{"compound": "orthorhombic HfCdAu2Se2Te2", "space_group": "Fmm2", "system": "in the unit cell of Ag2CdHfSe2Te2", "method": "r²SCAN", "remark": "without LO-TO splitting", "maximum zone-center phonon frequency (no LO-TO splitting) [1/cm]": 216}
{"compound": "cubic InZnSc2", "space_group": "Fm-3m", "system": "in the unit cell of Sc2ZnAl", "method": "rVV10", "average DOS within approximately ±0.2 eV of the Fermi level [states/eV per atom]": 0.807, "average electron speed at the Fermi level [10⁵ m/s]": 2.479}